Computed values

## Sc3ZnN (Imma, #74)
r2SCAN results
intraband plasma frequency: 0.82 eV
square root of the mean-square Fermi velocity: 2.11 ×10⁵ m/s
product of electrical resistivity ρ and carrier mean free path λ: 164 ×10⁻¹⁶ Ω m²
lowest plasma frequency ω_p: 0.65 eV
maximum Drude plasma frequency: 0.97 eV
ρλ product along the best axis: 128 ×10⁻¹⁶ Ω m²

## WIrCoCu (F-43m)
r2SCAN results
remark: doubtful
total magnetic moment per atom: 0.3 μB per atom

## Y2Pd3Ga5 (Cmc21, #36)
r2SCAN results
volume per atom: 18 Å3/atom

## NiTeO4 (Imma, #74)
PBEsol+DMFT results
remark: not the ground state
maximum dynamically screened moment of a d shell in the paramagnetic state: 1.876 μB
maximum instantaneous local moment of a d shell: 1.913 μB

## La5Ga2Sn (I4/mcm), neutral Ga-on-La antisite (6-fold site), 32-atom cell
r2SCAN results
density of states within about 0.4 eV of the Fermi energy: 0.837 states/eV per atom

## Mn4Ir2Pd5Cu (P4/mmm, #123)
r2SCAN results
mass density: 11.70 g cm⁻³
cohesive energy per atom: 4.54 eV atom⁻¹
DOS(E_F): 0.463 per eV per atom

## W2FeB2 (P4/mbm, #127)
r2SCAN results
total magnetic moment per atom: 0.0 μB per atom

## Ba7SbS5 (Cmcm, #63)
r2SCAN+rVV10 results
total spin moment M_spin with spin–orbit coupling (SOC): 0.94 μB per formula unit